Computed values

## Co2Pt3PdNi2 (Pmm2)
EAM (force field) results
conventional cell volume: 102.4 Å³
number of atoms in the cell: 8

## Sr5Rh2 (C2/c)
DFT-r2SCAN results
unit-cell volume (Z = 4): 957.9 Å³

## Na3Cd2Cl7 (R-3m)
HSE06+D3 results
cell volume V (hexagonal axes, 36 atoms): 911.9 Å³

## Hg2SeTe (P3m1)
LAK results
cell volume: 139.1 Å³
number of atoms in the cell: 4

## Rb3TcO4 (I-42m)
MACE-MPA-0 (machine-learned potential) results
volume of the conventional unit cell (Z = 2): 356.3 Å³

## MoSSe (Pm)
PET-MAD-S 1.6+D3(BJ) (machine-learned potential) results
unit cell volume (Z = 4): 231.3 Å³

## Na3VAs2Cl2 (Fmm2)
DFT-PBE results
unit-cell volume (Z = 4): 947.3 Å³
volume per atom: 29.60 Å³

## Sn2S3Se (Ima2)
PET-OMat-S (machine-learned potential) results
cell volume V (24 atoms): 603.2 Å³